monoclinic BaYAgS$_3$ (space group #12)
functional: r²SCAN with spin–orbit coupling
r2SCAN gap with the coupling: 1.22 eV

orthorhombic Mn$_3$Pd$_3$Pt$_2$ (space group #65)
functional: r²SCAN
formation energy: -0.56 eV/atom